Compound & Space group & Functional & Result \\
\hline
monoclinic ZnGe2As3 & Cc & DFT (r2SCAN) & unit cell volume 563.5 Å³; number of atoms in the cell 24 \\
monoclinic ZnBeTe2 & Cm & r2SCAN+rVV10 & volume of the unit cell (Z = 4) 403.2 Å³; volume per atom 25.20 Å³ \\
tetragonal CsKNa2Se2 & P4mm & DFT (r2SCAN) & volume of the unit cell 189.6 Å³; number of formula units Z 1 \\
cubic Mg3BeSe4 & P-43m & PET-OMAD-S (machine-learned potential) & unit-cell volume 188.3 Å³; number of atoms in the cell 8; volume per atom 23.54 Å³ \\
orthorhombic In2GaSbAs2 & Imm2 & DFT-PBE & unit cell volume (12 atoms) 356.2 Å³; volume per atom 29.68 Å³ \\
CdZnSSe & P3m1 & CHGNet 0.3.0 (machine-learned potential) & cell volume V 297.5 Å³; number of formula units Z 3 \\
orthorhombic BeSnPAs & I212121 & PET-OMat-S (machine-learned potential) & unit-cell volume 342.5 Å³; number of formula units Z 4; volume per atom 21.41 Å³ \\
monoclinic IrCo5 & Cm & DFT-PBEsol & volume of the conventional unit cell (12 atoms) 133.6 Å³; volume per atom 11.13 Å³ \\
beta-niobium subnitride & - & DFT-PBEsol & conventional cell volume (Z = 3) 118.7 Å³ \\
monoclinic ordered Ga0.25Al0.75P0.75Sb0.25 & Cm & DFT (r2SCAN) & volume of the unit cell (16 atoms) 360.3 Å³; volume per atom 22.52 Å³ \\
monoclinic GaAl2SbP2 & Cm & DFT (r2SCAN) & cell volume V (12 atoms) 276.6 Å³ \\
trigonal Ca2C3H3Br4 & P-3 & DFT (r2SCAN) & cell volume 504.2 Å³; number of atoms in the cell 24 \\